Q: What does PBE0-1/3 give for Be2 Na1 P3 Zn2 (R3m) (R3m ordering, 67% unlike pairs)?
A: The 50th-percentile optical transition energy is 6.552 eV.